Simulation summary

Fe₂Pt₃Ni₄ (space group C2/m, #12) by r2SCAN -> mean distance from Fe to its 12 nearest neighbours 2.614 Å